[a learned potential, harmonic, at constant volume, without any electrons' part, on a structure that the potential relaxed and DFT didn't] ordered Hf₀.₇₅Zr₀.₂₅C (Pm3̄m), element: Hf: lattice specific heat C_v at 298 K (harmonic phonons, ML potential) = 37.2 J/(mol K)
[PET-MAD, harmonic, at constant volume, on a structure that the potential relaxed and DFT didn't] MgTa2N4 (I-42d): lattice specific heat C_v at 298 K (harmonic phonons, ML potential) = 126.7 J/(mol K)
[r2SCAN] Ba2SrCa7 (Cmmm): convex hull distance ΔE_hull = 78 meV per atom, atomization energy per atom = 1.97 eV atom⁻¹, D(E_F) = 0.74 per eV per atom, Sommerfeld constant without mass enhancement = 17.4 mJ/(mol K²), crystal density = 2.15 g/cm³
[r2SCAN] yttrium palladium germanide (Y₂Pd₂Ge₃) (Cmcm): convex hull distance ΔE_hull = 4 meV per atom, atomization energy per atom = 4.92 eV atom⁻¹, D(E_F) = 0.44 per eV per atom, Sommerfeld constant without mass enhancement = 7.28 mJ/(mol K²), crystal density = 7.55 g/cm³
[r²SCAN, harmonic, at constant volume] Mg3Ta6O11 (P-3m1): isochoric heat capacity at 298 K from r2SCAN harmonic lattice dynamics = 384 J/(mol K)
[r2SCAN] intermetallic NiCu₃ (R3̄m): convex hull distance ΔE_hull = 16 meV per atom, atomization energy per atom = 4.07 eV atom⁻¹, D(E_F) = 0.43 per eV per atom, Sommerfeld constant without mass enhancement = 4.04 mJ/(mol K²), crystal density = 9.29 g/cm³
[r2SCAN] calcium nickel antimonide (Ca₂Ni₅Sb₃) (Cmc2₁): convex hull distance ΔE_hull = 67 meV per atom, atomization energy per atom = 3.94 eV atom⁻¹, D(E_F) = 0.52 per eV per atom, Sommerfeld constant without mass enhancement = 12.2 mJ/(mol K²), crystal density = 6.85 g/cm³, formation energy with SOC = -0.430 eV atom⁻¹
[PBEsol+DMFT] lanthanum nickel germanide (LaNiGe) (P4/nmm), (100) facet, 4.2 Å slab: electronic specific heat coefficient = 11.628 mJ/(mol K²)
[r2SCAN] scandium niobium sulfide (ScNb₄S₈) (P6₃/mmc): convex hull distance ΔE_hull = 0.0 meV per atom, atomization energy per atom = 5.63 eV atom⁻¹, D(E_F) = 0.37 per eV per atom, Sommerfeld constant without mass enhancement = 11.4 mJ/(mol K²), crystal density = 4.44 g/cm³
[r2SCAN] Ag₂HgSiS₄ (I4̄2m): 50 K vibrational entropy = 68.0 J/(mol K), 100 K vibrational entropy = 132.0 J/(mol K), 200 K vibrational entropy = 228.8 J/(mol K), 298 K vibrational entropy = 297.6 J/(mol K), 600 K vibrational entropy = 428.8 J/(mol K), 1000 K vibrational entropy = 528.8 J/(mol K)
[PBEsol+DMFT] iron carbide (Fe₂C) (I4/mcm): electronic specific heat coefficient = 41.40 mJ/(mol K²)
[r²SCAN+rVV10] CoFeSe4 (P2/m): convex hull distance ΔE_hull = 69 meV per atom, atomization energy per atom = 3.74 eV atom⁻¹, D(E_F) = 0.46 per eV per atom, Sommerfeld constant without mass enhancement = 6.54 mJ/(mol K²), crystal density = 6.42 g/cm³
[r²SCAN+rVV10] potassium yttrium protactinium telluride (K₄Y₃PaTe₈) (R3̄m): convex hull distance ΔE_hull = 16 meV per atom, atomization energy per atom = 4.25 eV atom⁻¹, D(E_F) = 0.34 per eV per atom, Sommerfeld constant without mass enhancement = 13.0 mJ/(mol K²), crystal density = 4.93 g/cm³, formation energy with SOC = -1.514 eV atom⁻¹
[r²SCAN+U] calcium magnesium manganese oxide (Ca₃MgMnO₆) (R3̄c): 50 K vibrational entropy = 4 J/(mol K), 100 K vibrational entropy = 34 J/(mol K), 200 K vibrational entropy = 118 J/(mol K), 298 K vibrational entropy = 195 J/(mol K), 600 K vibrational entropy = 362 J/(mol K), 1000 K vibrational entropy = 496 J/(mol K)
[PBEsol+DMFT] calcium ruthenium germanide (CaRu₄Ge₆) (I4̄2m): electronic specific heat coefficient = 6.94 mJ/(mol K²)
[r²SCAN, harmonic] ruthenium oxide (Ru₂O₅) (C2/c): upper-to-lower edge frequency ratio of the lowest phonon band gap (r2SCAN, 1 if no gap) = 1.03, E_ZPE (r2SCAN) = 74.6 meV per atom, DFT (r2SCAN) vibrational entropy at T = 298 K = 108.5 J/(mol K)
[PBEsol+DMFT] ruthenium tungsten oxide (RuWO₅) (Pmma): electronic specific heat coefficient = 6.363 mJ/(mol K²)
[PBEsol+DMFT] vanadium sulfide (V₅S₈) (C2/m), +0.5% equibiaxial strain in (100): electronic specific heat coefficient = 70.41 mJ/(mol K²)
[PBEsol+DMFT] intermetallic VWIrPt (Pmmm): electronic specific heat coefficient = 5.640 mJ/(mol K²)
[r2SCAN] Hf5Fe4In (P4/mmm): convex hull distance ΔE_hull = 85 meV per atom, atomization energy per atom = 5.43 eV atom⁻¹, D(E_F) = 0.47 per eV per atom, Sommerfeld constant without mass enhancement = 11.1 mJ/(mol K²), crystal density = 12.15 g/cm³, formation energy with SOC = -0.154 eV atom⁻¹
[r2SCAN] intermetallic Mg₅Rh₃ (I4/mmm): convex hull distance ΔE_hull = 23 meV per atom, atomization energy per atom = 3.53 eV atom⁻¹, D(E_F) = 0.29 per eV per atom, Sommerfeld constant without mass enhancement = 5.44 mJ/(mol K²), crystal density = 5.62 g/cm³
[r²SCAN+U] La2CoIrO6 (P21/c): 50 K vibrational entropy = 18 J/(mol K), 100 K vibrational entropy = 64 J/(mol K), 200 K vibrational entropy = 157 J/(mol K), 298 K vibrational entropy = 233 J/(mol K), 600 K vibrational entropy = 389 J/(mol K), 1000 K vibrational entropy = 513 J/(mol K)
[PBEsol+DMFT] Co5Cu7 (Cmmm): electronic specific heat coefficient = 190.2 mJ/(mol K²)
[r2SCAN] intermetallic ScCuZn₄ (Pmma): convex hull distance ΔE_hull = 47 meV per atom, atomization energy per atom = 2.54 eV atom⁻¹, D(E_F) = 0.43 per eV per atom, Sommerfeld constant without mass enhancement = 6.00 mJ/(mol K²), crystal density = 6.71 g/cm³